{"compound": "ZnO (zinc oxide)", "system": "C substituting for Zn (C_Zn), in the growth that favours it most", "method": "r2SCAN with HSE06 band edges", "remark": "further charges may be stable", "formation energy (charge 0, Fermi level at VBM) [eV]": 4.01}
{"compound": "2H-YCuO2", "space_group": "P63/mmc", "system": "F on O's site, in the growth that favours it most", "method": "r2SCAN with HSE06 band edges", "formation energy (charge +1, Fermi level at VBM) [eV]": 0.35, "formation energy (charge 0, Fermi level at VBM) [eV]": 2.87, "formation energy (charge -1, Fermi level at VBM) [eV]": 5.47}
{"compound": "Mg₂HgTe₃", "space_group": "Cc", "system": "Ni substituting for Mg (Ni_Mg), site 4a at 0 0.08 0, in the growth that favours it most", "method": "r2SCAN+rVV10 with HSE06 band edges", "formation energy (charge +2, Fermi level at VBM) [eV]": 0.84, "formation energy (charge +1, Fermi level at VBM) [eV]": 0.57, "formation energy (charge 0, Fermi level at VBM) [eV]": 0.82, "formation energy (charge -1, Fermi level at VBM) [eV]": 2.21, "formation energy (charge -2, Fermi level at VBM) [eV]": 4.44}
{"compound": "ZnTe (zinc telluride)", "system": "Zn self-interstitial (Znᵢ), in the growth that favours it most", "method": "r2SCAN+rVV10 with HSE06 band edges", "formation energy (charge +2, Fermi level at VBM) [eV]": 0.23, "formation energy (charge +1, Fermi level at VBM) [eV]": 1.17, "formation energy (charge 0, Fermi level at VBM) [eV]": 2.36, "formation energy (charge -1, Fermi level at VBM) [eV]": 5.08}
{"compound": "ZnIn2Te3Se", "space_group": "P1", "system": "N on Te's site, site 1a at 0.39 0.36 0.73, in the growth that favours it most", "method": "r2SCAN+rVV10 with HSE06 band edges", "remark": "further charges may be stable", "formation energy (charge +1, Fermi level at VBM) [eV]": 4.13, "formation energy (charge 0, Fermi level at VBM) [eV]": 3.24, "formation energy (charge -1, Fermi level at VBM) [eV]": 3.62}
{"compound": "6H-ZnS", "space_group": "P63mc", "system": "Cu on Zn's site, site 2b at 1/3 2/3 0.83, in the growth that favours it most", "method": "r2SCAN with HSE06 band edges", "remark": "further charges may be stable", "formation energy (charge 0, Fermi level at VBM) [eV]": 0.57, "formation energy (charge -1, Fermi level at VBM) [eV]": 1.73}
{"compound": "NbSe₂Cl₂", "space_group": "P1̄", "system": "H interstitial (Hᵢ), in the growth that favours it most", "method": "r2SCAN+rVV10 with HSE06 band edges", "formation energy (charge +1, Fermi level at VBM) [eV]": 1.35, "formation energy (charge 0, Fermi level at VBM) [eV]": 1.57, "formation energy (charge -1, Fermi level at VBM) [eV]": 2.40}
{"compound": "Ag4CdSi2S7", "space_group": "Cc", "system": "Ag on Cd's site, in the growth that favours it most", "method": "r2SCAN with HSE06 band edges", "remark": "further charges may be stable", "formation energy (charge +1, Fermi level at VBM) [eV]": 0.93, "formation energy (charge -1, Fermi level at VBM) [eV]": 0.76}
{"compound": "chalcopyrite silver indium sulfide", "space_group": "I4̄2d", "system": "Ag antisite on the In site (Ag_In), in the growth that favours it most", "method": "r2SCAN with HSE06 band edges", "remark": "further charges may be stable", "formation energy (charge +2, Fermi level at VBM) [eV]": 2.24, "formation energy (charge +1, Fermi level at VBM) [eV]": 1.27, "formation energy (charge -1, Fermi level at VBM) [eV]": 1.89, "formation energy (charge -2, Fermi level at VBM) [eV]": 3.07}
{"compound": "Mg2SnSiP4", "space_group": "I-4", "system": "Ni on Sn's site, in the growth that favours it most", "method": "r2SCAN with HSE06 band edges", "formation energy (charge +2, Fermi level at VBM) [eV]": 2.33, "formation energy (charge +1, Fermi level at VBM) [eV]": 2.39, "formation energy (charge 0, Fermi level at VBM) [eV]": 2.84, "formation energy (charge -1, Fermi level at VBM) [eV]": 3.69, "formation energy (charge -2, Fermi level at VBM) [eV]": 5.43, "formation energy (charge -3, Fermi level at VBM) [eV]": 8.17}
{"compound": "Ti₂Ni₂AlBi", "space_group": "I4̄2d", "system": "Al vacancy defect (Vac_Al), in the growth that favours it most", "method": "r2SCAN with HSE06 band edges", "formation energy (charge +3, Fermi level at VBM) [eV]": 2.70, "formation energy (charge +2, Fermi level at VBM) [eV]": 2.91, "formation energy (charge +1, Fermi level at VBM) [eV]": 3.21, "formation energy (charge 0, Fermi level at VBM) [eV]": 3.61, "formation energy (charge -1, Fermi level at VBM) [eV]": 4.31, "formation energy (charge -2, Fermi level at VBM) [eV]": 5.11}
{"compound": "wurtzite indium arsenide", "space_group": "P6₃mc", "system": "Se substituting for As (Se_As), in the growth that favours it most", "method": "r2SCAN+rVV10 with HSE06 band edges", "formation energy (charge +1, Fermi level at VBM) [eV]": -0.42, "formation energy (charge 0, Fermi level at VBM) [eV]": 0.04}